First-principles data

HfNb<sub>3</sub>Ti<sub>2</sub>N<sub>6</sub> (space group No. 156), same cell size and shape as HfNb<sub>3</sub>V<sub>2</sub>N<sub>6</sub> by r2SCAN => average nearest-neighbor distance 2.154 Å, mean bond length between the Ti site and its 6 nearest neighbours 2.134 Å
CaBi2 (space group Cmcm) by r2SCAN+rVV10 => one-dimensional r.m.s. amplitude of vibration of calcium atoms at 298 K 0.124 Å, one-dimensional r.m.s. amplitude of vibration of bismuth atoms at 298 K 0.118 Å
fluorite-type MgH<sub>2</sub> by HSE06 => calculated band gap E<sub>g</sub> 0.0 eV
TaPt<sub>2</sub> (space group No. 63) by PET-MAD-S 1.6 (machine-learned potential) => lowest optical phonon frequency at Γ (imaginary shown as negative) 59.47 1/cm
La<sub>4</sub>Rh<sub>3</sub> (space group No. 220) by r2SCAN => absorption cross section per particle volume (C<sub>abs</sub>/V) for a small sphere immersed in water, 400 to 700 nm 13 μm²/μm³, absorption cross section per particle volume (C<sub>abs</sub>/V) for a small sphere immersed in water, 700 to 1350 nm 4.3 μm²/μm³
Ba<sub>2</sub>Ag<sub>4</sub>Zn<sub>3</sub>Al (space group No. 115) by r2SCAN => enthalpy of formation -0.2 eV per atom
Lu<sub>3</sub>SeS<sub>2</sub> (space group No. 164) by PET-OMAD-S (machine-learned potential) => lowest optical phonon frequency at Γ (imaginary shown as negative) 64.39 1/cm
In<sub>2</sub>Te<sub>2</sub>S (130) (space group No. 44), top layer In, then Te, from the bulk band edges by HSE06 => surface IP 6.5 eV
MgO (space group P63/mmc) by r2SCAN => averaged Mg self-IFC 191 N/m, averaged O self-IFC 199 N/m
Ga8SbAs7 (space group F-43m), Sb on Ga's site, site 16e at 0.62 0.62 0.62 by HSE06 (remark: further charges may be stable) => zero-phonon transition energy for hole capture by the q = +1 defect 0.51 eV, Franck–Condon relaxation energy on hole trapping by the +1 charge state 0.19 eV, mean energy of the phonons coupled to hole capture by a centre of charge +1 22 meV, lower-bound Huang-Rhys factor for capture of a hole by the defect with charge +1 8.6, ΔE<sub>b</sub> (classical, nonradiative hole capture, q = +1) 0.14 eV, PL peak position for radiative hole capture by the +1 charge state 0.32 eV
BN, migration of the sulfur interstitial, hexagonal, neutral charge state by RPA+ on r2SCAN's orbitals (remark: this method missed its lab check) => migration energy barrier E<sub>m</sub> within the (0 0 1) plane 0.13 eV
SrZnO<sub>2</sub>(100)/AlAs(110) by r2SCAN+rVV10 => work per unit area to separate the interface into two free surfaces 1.01 J/m², shortest nearest-neighbor distance across the interface 1.68 Å, interface dipole potential -1.00 eV
Ca<sub>2</sub>Pd<sub>4</sub>ZnGe<sub>3</sub> (space group No. 115) by r2SCAN => density of states at the Fermi energy 0.47 per eV per atom
Ag<sub>3</sub>In (space group No. 194) by r2SCAN => per-atom electron population of the occupied Ag(4d) states 9.8, centre of gravity of the occupied Ag 4d states with respect to the Fermi energy -5.06 eV, per-atom electron population of the occupied In(5s) states 1.4, centre of gravity of the occupied In 5s states with respect to the Fermi energy -5.86 eV, per-atom electron population of the occupied In(5p) states 2.6, centre of gravity of the occupied In 5p states with respect to the Fermi energy -3.21 eV
Li<sub>8</sub>Bi<sub>2</sub>PdO<sub>10</sub> (space group No. 12) by r2SCAN => calculated lowest direct energy gap with spin–orbit effects 1.55 eV
TaPtGe (space group P21/m) by HSE06 => Debye temperature from elastic constants 306.1 K